Computed values

We ran r²SCAN+rVV10 on KBiTe (No. 129) and found that its total magnetic moment is 0.00 μB/formula unit. When Ta6CrFe5 (No. 65) is calculated with r2SCAN, the total spin moment per formula unit is 4.07 μB. When YZr4N4 (No. 12) is calculated with r²SCAN+rVV10, the magnetic moment per formula unit is 0.00 μB. We ran r²SCAN+U+rVV10 on BiCoMn2O6 (No. 20) (remark: the magnetic order is undecided) and found that its total spin moment per formula unit is 6.0 μB. We ran r2SCAN on NiPt12Ga3 (No. 123) and found that its total spin moment is 0.00 μB per formula unit. When Mn3O2(OH)2 (No. 199) is calculated with r²SCAN+U, the magnetic moment per formula unit is 0.00 μB. We ran SCAN on manganese selenide (No. 194) and found that its net moment per formula unit is 0.00 μB. When UNb2O7 (No. 63) is calculated with r2SCAN (remark: the magnetic order is undecided), the total spin moment is 1.99 μB per formula unit. When CaAgCoAs2 (No. 119) is calculated with optB88-vdW, the total spin moment is 0.00 μB per formula unit. We ran r²SCAN+U on Ti2WO6 (No. 162) and found that its total magnetic moment is 2.00 μB/formula unit. We ran r2SCAN on LiHgAsO4 (No. 63) and found that its net magnetisation is 0.00 μB per formula unit. When Cd16Zn16OTe31 (No. 35) is calculated with r2SCAN, the total magnetic moment per formula unit is 0.00 μB. When sodium bromide (No. 216) is calculated with r²SCAN+rVV10, the total magnetic moment is 0.00 μB/formula unit. When CsTe3I (No. 13) is calculated with r2SCAN, the total magnetization per formula unit is 0.00 μ_B. When Mg15PtHf16N32 (P-4m2) is calculated with r²SCANh, the magnetic moment is 0.00 μB/formula unit. When Cu3(OH)2F4 (No. 14) is calculated with r²SCAN+U+rVV10, the total magnetic moment is 0.00 μB per formula unit. We ran r2SCAN on Zn2SiO4 (I-42d) and found that its magnetic moment is 0.00 μB/formula unit. When CaLuCuFeO5 (No. 47) is calculated with r²SCAN+U, the total spin moment is 0.00 μB/formula unit. We ran r2SCAN on CaLa2ZrO6 (No. 4) and found that its magnetic moment is 0.00 μB per formula unit. When Ag2RhF6 (No. 136) is calculated with r2SCAN, the net moment is 1.00 μB/formula unit. When MnFe3Co2Ni4 (No. 25) is calculated with HSE06 (remark: doubtful: it relaxed to a cell whose proportions differ from the given one's by over 8%; another spin order may be lower), the net magnetic moment is 20.66 μB per formula unit. We ran r2SCAN on BaLaPd2 (No. 38) and found that its net moment per formula unit is 0.00 μB. When Cs3KAu4 (No. 123) is calculated with r²SCAN+rVV10, the magnetic moment is 0.00 μB/formula unit. We ran r2SCAN on Mo4Ir5Ge (No. 38) and found that its total magnetic moment is 0.00 μB per formula unit.